W3O8 (space group P2/c) / r²SCAN+U / electron density-of-states effective mass 11 m0 / effective DOS Nc (T = 300 K) 9.3e+20 per cm³ / energy of the next same-spin conduction band above the lowest conduction band 0.00 eV / hole effective mass 4.3 m0 / valence-band density-of-states effective mass 5.5 m0 / hole effective density of states (Nv) at room temperature 3.3e+20 per cm³
SrGeSe3 (space group C2/m) / r²SCAN+rVV10 / electron density-of-states effective mass 0.34 m0 / effective DOS Nc (T = 300 K) 4.9e+18 per cm³ / CB1–CB2 separation 0.07 eV / hole effective mass 0.84 m0 / valence-band density-of-states effective mass 0.83 m0 / hole effective density of states (Nv) at room temperature 1.9e+19 per cm³
Cs2Th(AsO4)2 (space group I41/amd) / r2SCAN / electron density-of-states effective mass 0.58 m0 / effective DOS Nc (T = 300 K) 1.1e+19 per cm³ / CB1–CB2 separation 1.06 eV / hole effective mass 2.9 m0 / valence-band density-of-states effective mass 7.8 m0 / hole effective density of states (Nv) at room temperature 5.4e+20 per cm³
K2NaDyF6 (space group I4/m) / r2SCAN / electron density-of-states effective mass 0.56 m0 / effective DOS Nc (T = 300 K) 1e+19 per cm³ / CB1–CB2 separation 1.82 eV
C14H6CoKN2O8 (space group I41/a) / r²SCAN+rVV10 / electron density-of-states effective mass 20 m0 / effective DOS Nc (T = 300 K) 2.2e+21 per cm³ / CB1–CB2 separation 0.00 eV / valence-band density-of-states effective mass 22 m0 / hole effective density of states (Nv) at room temperature 2.5e+21 per cm³ / VB1–VB2 splitting 0.00 eV
Ag2Zn2TeO6 (space group C2/m) / r2SCAN / electron density-of-states effective mass 0.46 m0 / effective DOS Nc (T = 300 K) 7.7e+18 per cm³ / CB1–CB2 separation 3.41 eV / hole effective mass 1.8 m0 / valence-band density-of-states effective mass 3.1 m0 / hole effective density of states (Nv) at room temperature 1.3e+20 per cm³
ordered GaI0.8Br0.2 (space group I4) / r²SCAN+rVV10 / electron density-of-states effective mass 0.77 m0 / effective DOS Nc (T = 300 K) 1.7e+19 per cm³ / CB1–CB2 separation 0.57 eV / hole effective mass 0.27 m0 / valence-band density-of-states effective mass 0.68 m0 / hole effective density of states (Nv) at room temperature 1.4e+19 per cm³
Sr2ZnRhO6 (space group I4/m) / r2SCAN / electron density-of-states effective mass 2.2 m0 / effective DOS Nc (T = 300 K) 8.2e+19 per cm³ / energy of the next same-spin conduction band above the lowest conduction band 0.24 eV / hole effective mass 2.5 m0 / valence-band density-of-states effective mass 2.4 m0 / hole effective density of states (Nv) at room temperature 9.6e+19 per cm³
Pb2ZnPuO8 (space group C2/m) / r2SCAN / electron density-of-states effective mass 5.8 m0 / effective DOS Nc (T = 300 K) 3.5e+20 per cm³ / energy of the next same-spin conduction band above the lowest conduction band 0.01 eV / hole effective mass 2.9 m0 / valence-band density-of-states effective mass 4.4 m0 / hole effective density of states (Nv) at room temperature 2.3e+20 per cm³
Co(C2H8N2)(C2O4) (space group P-1) / r²SCAN+rVV10 / electron density-of-states effective mass 31 m0 / effective DOS Nc (T = 300 K) 4.2e+21 per cm³ / energy of the next same-spin conduction band above the lowest conduction band 0.08 eV / hole effective mass 38 m0 / in-plane hole effective mass 26 m0 / valence-band density-of-states effective mass 24 m0
Cd2SbP2I (space group C2/c) / r²SCAN+rVV10 / electron density-of-states effective mass 0.67 m0 / effective DOS Nc (T = 300 K) 1.4e+19 per cm³ / CB1–CB2 separation 0.44 eV / hole effective mass 0.95 m0 / valence-band density-of-states effective mass 1.6 m0 / hole effective density of states (Nv) at room temperature 5.1e+19 per cm³
Rb2HgNpCl6 (space group R-3) / r²SCAN+rVV10 / electron density-of-states effective mass 15 m0 / effective DOS Nc (T = 300 K) 1.5e+21 per cm³ / energy of the next same-spin conduction band above the lowest conduction band 0.00 eV / exchange splitting between the conduction band minima of the two spin channels 0.48 eV / hole effective mass 1.9 m0 / valence-band density-of-states effective mass 1.2 m0
Ca3Fe2W2O12 (space group R3m) / r²SCAN+U / electron density-of-states effective mass 3.6 m0 / effective DOS Nc (T = 300 K) 1.7e+20 per cm³ / energy of the next same-spin conduction band above the lowest conduction band 0.07 eV / hole effective mass 1.9 m0 / valence-band density-of-states effective mass 3.4 m0 / hole effective density of states (Nv) at room temperature 1.6e+20 per cm³
C18H14CuN8O8S2 (space group P-1) / r²SCAN+rVV10 / electron density-of-states effective mass 7.5 m0 / effective DOS Nc (T = 300 K) 5.2e+20 per cm³ / energy of the next same-spin conduction band above the lowest conduction band 0.21 eV / exchange splitting between the conduction band minima of the two spin channels 0.27 eV / hole effective mass 8.9 m0 / valence-band density-of-states effective mass 7.7 m0
CsAg2AlF6 (space group R-3) / r2SCAN / electron density-of-states effective mass 0.53 m0 / effective DOS Nc (T = 300 K) 9.6e+18 per cm³ / CB1–CB2 separation 2.93 eV / hole effective mass 37 m0 / valence-band density-of-states effective mass 36 m0 / hole effective density of states (Nv) at room temperature 5.5e+21 per cm³
C5H6ClN3O2 (space group P-1) / r²SCAN+rVV10 / electron density-of-states effective mass 5.5 m0 / effective DOS Nc (T = 300 K) 3.2e+20 per cm³ / CB1–CB2 separation 0.15 eV / hole effective mass 8.2 m0 / valence-band density-of-states effective mass 12 m0 / hole effective density of states (Nv) at room temperature 1e+21 per cm³
Ag3CoF6 (space group P21/c) / r²SCAN+U / electron density-of-states effective mass 24 m0 / effective DOS Nc (T = 300 K) 2.9e+21 per cm³ / energy of the next same-spin conduction band above the lowest conduction band 0.02 eV / hole effective mass 14 m0 / valence-band density-of-states effective mass 15 m0 / hole effective density of states (Nv) at room temperature 1.4e+21 per cm³
ZrS4Cl6 (space group P-1) / r²SCAN+rVV10 / electron density-of-states effective mass 9.3 m0 / effective DOS Nc (T = 300 K) 7.1e+20 per cm³ / CB1–CB2 separation 1.28 eV / hole effective mass 2.0 m0 / valence-band density-of-states effective mass 4.4 m0 / hole effective density of states (Nv) at room temperature 2.4e+20 per cm³
Tl3In3CrBr8 (space group C2/m) / r²SCAN+U+rVV10 / electron density-of-states effective mass 9.6 m0 / effective DOS Nc (T = 300 K) 7.4e+20 per cm³ / energy of the next same-spin conduction band above the lowest conduction band 0.44 eV / hole effective mass 0.51 m0 / valence-band density-of-states effective mass 0.61 m0 / hole effective density of states (Nv) at room temperature 1.2e+19 per cm³
RbYBe2Br8 (space group R-3) / r²SCAN+rVV10 / electron density-of-states effective mass 8.4 m0 / effective DOS Nc (T = 300 K) 6.1e+20 per cm³ / CB1–CB2 separation 0.00 eV / hole effective mass 4.7 m0 / valence-band density-of-states effective mass 8.2 m0 / hole effective density of states (Nv) at room temperature 5.9e+20 per cm³
CaAg(CO3)2 (space group C2/c) / r2SCAN / electron density-of-states effective mass 9.2 m0 / effective DOS Nc (T = 300 K) 7e+20 per cm³ / energy of the next same-spin conduction band above the lowest conduction band 0.00 eV / hole effective mass 2.3 m0 / valence-band density-of-states effective mass 2.2 m0 / hole effective density of states (Nv) at room temperature 8.4e+19 per cm³
Mn3Cr3V2O16 (space group P1) / r²SCAN+U / electron density-of-states effective mass 6.8 m0 / effective DOS Nc (T = 300 K) 4.4e+20 per cm³ / energy of the next same-spin conduction band above the lowest conduction band 0.40 eV / exchange splitting between the conduction band minima of the two spin channels 0.93 eV / hole effective mass 8.2 m0 / valence-band density-of-states effective mass 8.6 m0
Sr2BiIrO6 (space group R-3) / r2SCAN / electron density-of-states effective mass 13 m0 / effective DOS Nc (T = 300 K) 1.1e+21 per cm³ / energy of the next same-spin conduction band above the lowest conduction band 0.00 eV / hole effective mass 2.5 m0 / valence-band density-of-states effective mass 6.2 m0 / hole effective density of states (Nv) at room temperature 3.8e+20 per cm³
BeInF5 (space group C2/c) / r2SCAN / electron density-of-states effective mass 0.67 m0 / effective DOS Nc (T = 300 K) 1.4e+19 per cm³ / CB1–CB2 separation 2.60 eV / hole effective mass 4.6 m0 / valence-band density-of-states effective mass 4.9 m0 / hole effective density of states (Nv) at room temperature 2.7e+20 per cm³